{"formula": "Rh5ZnIn4", "sg": "#123", "xc": "DFT-r2SCAN", "plasma frequency [eV]": 4.47, "rms Fermi velocity [×10⁵ m/s]": 7.62, "resistivity times mean free path [×10⁻¹⁶ Ω m²]": 21.2, "lowest plasma frequency [eV]": 4.04, "highest plasma frequency [eV]": 4.67, "resistivity times mean free path along best axis [×10⁻¹⁶ Ω m²]": 19.3}
{"formula": "Y2AgIn2", "sg": "#127", "xc": "DFT-r2SCAN", "plasma frequency [eV]": 3.40, "rms Fermi velocity [×10⁵ m/s]": 4.21, "resistivity times mean free path [×10⁻¹⁶ Ω m²]": 19.4, "lowest plasma frequency [eV]": 3.25, "highest plasma frequency [eV]": 3.47, "resistivity times mean free path along best axis [×10⁻¹⁶ Ω m²]": 19.0}
{"formula": "Sc2HfN2", "sg": "#166", "xc": "DFT-r2SCAN", "plasma frequency [eV]": 2.29, "rms Fermi velocity [×10⁵ m/s]": 2.65, "resistivity times mean free path [×10⁻¹⁶ Ω m²]": 28.4, "lowest plasma frequency [eV]": 1.58, "highest plasma frequency [eV]": 2.57, "resistivity times mean free path along best axis [×10⁻¹⁶ Ω m²]": 24.8}
{"formula": "Hf3IrCu2Al3", "sg": "#189", "xc": "DFT-r2SCAN", "plasma frequency [eV]": 3.22, "rms Fermi velocity [×10⁵ m/s]": 3.33, "resistivity times mean free path [×10⁻¹⁶ Ω m²]": 17.2, "lowest plasma frequency [eV]": 2.70, "highest plasma frequency [eV]": 4.06, "resistivity times mean free path along best axis [×10⁻¹⁶ Ω m²]": 11.8}
{"formula": "Ca2Rh4PdSb3", "sg": "#115", "xc": "DFT-r2SCAN", "plasma frequency [eV]": 3.06, "rms Fermi velocity [×10⁵ m/s]": 3.32, "resistivity times mean free path [×10⁻¹⁶ Ω m²]": 19.1, "lowest plasma frequency [eV]": 2.63, "highest plasma frequency [eV]": 3.26, "resistivity times mean free path along best axis [×10⁻¹⁶ Ω m²]": 16.9}
{"formula": "Ba2NiTaO6", "sg": "#225", "xc": "r²SCAN+U", "plasma frequency [eV]": 2.64, "rms Fermi velocity [×10⁵ m/s]": 4.71, "resistivity times mean free path [×10⁻¹⁶ Ω m²]": 34.8, "spin polarisation of current [%]": 100}
{"formula": "ScCo2As2", "sg": "P4/nmm", "xc": "DFT-r2SCAN", "plasma frequency [eV]": 4.01, "rms Fermi velocity [×10⁵ m/s]": 4.26, "resistivity times mean free path [×10⁻¹⁶ Ω m²]": 13.8, "lowest plasma frequency [eV]": 2.78, "highest plasma frequency [eV]": 4.50, "resistivity times mean free path along best axis [×10⁻¹⁶ Ω m²]": 11.1}
{"formula": "BaAg4In6", "sg": "#187", "xc": "DFT-r2SCAN", "plasma frequency [eV]": 4.48, "rms Fermi velocity [×10⁵ m/s]": 7.41, "resistivity times mean free path [×10⁻¹⁶ Ω m²]": 20.1, "lowest plasma frequency [eV]": 4.11, "highest plasma frequency [eV]": 5.14, "resistivity times mean free path along best axis [×10⁻¹⁶ Ω m²]": 16.5}